DFT results

Within r2SCAN+rVV10 with HSE06 band edges, tetragonal BiOI(001) deposited on tetragonal Ca4As2O(001) is found to have a valence band step from Ca4As2O to BiOI of -2.04 eV and a conduction band step from Ca4As2O to BiOI of -1.89 eV.